Calculated properties

At the LDA level, HfTiCoSi2 [I-4m2] shows a conventional cell volume of 150.6 Å³ and a number of formula units Z of 2. At the r2SCAN+rVV10 level, Tl2Mg5Te8 [No. 119] shows a conventional cell volume of 1042 Å³ and a number of formula units Z of 2. At the r2SCAN+rVV10 level, NaLi3Be2TeS3 [No. 8] shows a conventional cell volume of 363.0 Å³ and a number of formula units Z of 2. At the SevenNet-l3i5 (machine-learned potential) level, B20 CrGe [No. 198] shows a conventional cell volume (Z = 4) of 108.8 Å³. According to PBE, Tm5V21B4 [P6/mmm] has a conventional cell volume of 457.5 Å³ and a number of atoms in the cell of 30. According to optB88-vdW, Al2BP3 [No. 44] has a conventional cell volume of 210.3 Å³ and a number of formula units Z of 2. According to r2SCAN+rVV10, HgZn2Se3 [No. 9] has a conventional cell volume of 585.8 Å³ and a number of atoms in the cell of 24. At the r2SCAN level, Y2FeGaO6 [No. 157] shows a conventional cell volume of 371.1 Å³, a number of formula units Z of 3 and a volume per atom of 12.37 Å³.